First-principles data

## Ba₂La₃Si₇ [P6̄2m]
DFT (r2SCAN) results
resistivity times mean free path along worst axis: 117 ×10⁻¹⁶ Ω m²

## RbCdCl₃ [Pnma], Rb vacancy defect
hybrid DFT (HSE06) results
remark: further charges may be stable
transition level above valence band (+1/-1): 0.98 eV
transition level below conduction band (+1/-1): 4.13 eV

## Na₂Ga₂GeS₆ [Fdd2], p-type transport
r2SCAN with spin–orbit coupling results
Seebeck coefficient at 300 K (doping 1e+18 per cm³): 568 μV/K
Seebeck coefficient at 300 K (doping 1e+19 per cm³): 373 μV/K
Seebeck coefficient at 300 K (doping 1e+20 per cm³): 204 μV/K
Seebeck coefficient at 300 K (doping 1e+21 per cm³): 107 μV/K

## SrCoOSe [P6₃mc]
DFT (r2SCAN) results
electron effective mass: 5.30 electron masses

## Mo₂TiTe₆ [R3̄], on the lattice of Hf2TiTe6
mBEEF results
density of states within about 0.2 eV of the Fermi level: 0.462 states/eV per atom
spin polarisation near the Fermi level: 71.32 %
largest spin moment on one atom: 2.133 μB

## Y₄Pt₂In₅ [P2/m]
DFT (r2SCAN) results
wavelength (dip in reflectance): 390 nm
reflectance (dip in reflectance): 47 %

## V₃Sb(100)/SnO₂(100) contact
r2SCAN+rVV10 with HSE06 band edges results
remark: this method failed a lab check: a barrier's change between two metals on one substrate
electron barrier: -0.492 eV
hole barrier: 3.35 eV

## Np [Pnma]
DFT (r2SCAN) results
permittivity at 633 nm (ε1): 0.48
permittivity at 633 nm (ε2): 42

## a-Al₀.₅₆Zr₀.₃₉Ti₀.₀₅O₁.₇₂
r2SCAN+rVV10 results
remark: a learned potential made the glass; this method failed its lab check; its conductivities tend to be low
Allen-Feldman thermal conductivity (600 K): 1.37 W/(m K)

## Fe₂As (100) [P4/nmm], terminated by Fe₂As over Fe₂As
DFT (r2SCAN) results
tensile surface stress averaged over directions: -1.2 N/m

## film of cubic CdS(110) on AlGaAs₂(100) [zincblende (110)]
hybrid DFT (HSE06) results
remark: not checked against measurements
valence offset (film less substrate): -1.34 eV
conduction offset (film less substrate): -1.00 eV

## scheelite-type ScVO4 [I41/a], +0.75% biaxial strain in the (001) plane
DFT (r2SCAN) results
energy relative to the unstrained cell: 1.267 meV/atom
mean in-plane stress, positive in tension: 2.559 GPa

## CdZn2S3 [Cc], Zn vacancy, site 4a at 0.0 0.25 0.5, in the growth that favours it most
r2SCAN with HSE06 band edges results
formation energy with Fermi level at valence band top (charge +4): 1.63 eV
formation energy with Fermi level at valence band top (charge +3): 1.59 eV
formation energy with Fermi level at valence band top (charge +2): 1.37 eV
formation energy with Fermi level at valence band top (charge +1): 2.14 eV
formation energy with Fermi level at valence band top (charge 0): 2.46 eV
formation energy with Fermi level at valence band top (charge -1): 3.24 eV

## NaLuS₂ [R3̄m], on the r2SCAN structure
r2SCAN with independent particles and HSE06's gap, where absorption reaches 1 per μm results
remark: by direct transitions alone, 1.06 eV above the indirect gap
computed optical gap: 4.34 eV

## Y5IrAu2 [Pbam]
DFT (r2SCAN) results
states at Fermi level with spin-orbit coupling: 0.71 per eV per atom

## RbAgTiF₆ [P312]
DFT (r2SCAN) results
hole mass (in the ab plane): 26 m_e

## GaSb, Ru in an interstitial position, in the growth that favours it most
r2SCAN+rVV10 with HSE06 band edges results
formation energy with Fermi level at valence band top (charge +2): 3.40 eV
formation energy with Fermi level at valence band top (charge +1): 3.08 eV
formation energy with Fermi level at valence band top (charge -1): 4.29 eV
formation energy with Fermi level at valence band top (charge -2): 5.08 eV

## InRhTeO₆ (110) [P4₂nm]
DFT (r2SCAN) results
work function: 6.58 eV

## MnPt₄PdAs [P4/mmm], neutral Pd vacancy defect, 28-atom cell, from the pure elements
PET-OMat-S (machine-learned potential) results
formation energy: 1.44 eV

## Sc₂Ag [I4/mmm]
DFT (r2SCAN) results
nearest neighbours (Sc–Ag): 2.95 Å

## TlV₅S₈ [Cm]
DFT (r2SCAN) results
mean phonon frequency (Tl): 36 cm-1
mean phonon frequency (V): 213 cm-1
mean phonon frequency (S): 262 cm-1

## CaMgBi₂ [I4/mmm]
r2SCAN+rVV10 results
interband ε2 (0.5 eV): 8.3
interband ε2 (0.75 eV): 5.5
interband ε2 (1 eV): 5.7
interband ε2 (1.25 eV): 3.1
interband ε2 (1.5 eV): 2.9
interband ε2 (2 eV): 5.0

## Sc₂TiAlC [P4/mmm]
DFT (r2SCAN) results
volume: 16.9 Å³ per atom

## Ba₂GeTe₂Se₂ [P2₁/m], Sb-for-Ge substitution
r2SCAN+rVV10 with HSE06 band edges results
zero phonon line (hole capture at charge -1): 0.80 eV
relaxation energy (hole capture at charge -1): 0.30 eV
mean phonon energy (hole capture at charge -1): 14 meV
lower bound on the Huang Rhys factor (hole capture at charge -1): 21.0
classical barrier to nonradiative capture (hole capture at charge -1): 0.21 eV
emission peak if radiative (hole capture at charge -1): 0.51 eV